Simulation summary

RbLuCdTe3 (Cmcm) / r2SCAN+rVV10 / occupied Cd 4d band center relative to the valence band maximum -8.65 eV / occupation n_5s per Te atom 1.8 / occupied Te 5s band center relative to the valence band maximum -10.60 eV / occupation n_5p per Te atom 4.8 / occupied Te 5p band center relative to the valence band maximum -1.98 eV
CrPaS4 (C2/c) / r2SCAN / occupied S 3p band center relative to the valence band maximum -2.44 eV